r²SCAN+rVV10 predicts that a Bi(0001) coating on NaTaO<sub>3</sub>(001) (remark: this method failed a lab check: a work of adhesion's change between two substrates) has an interfacial work of separation of 0.310 J/m² and a work of adhesion (capped at twice the metal surface energy) of 0.311 J/m². r2SCAN gives Mg<sub>2</sub>Pt<sub>2</sub>Ge [C2/c] an absorption cross section per particle volume (C<sub>abs</sub>/V) for a small sphere immersed in water, 400 to 700 nm of 17 μm²/μm³ and an absorption cross section per particle volume (C<sub>abs</sub>/V) for a small sphere immersed in water, 700 to 1350 nm of 5.1 μm²/μm³.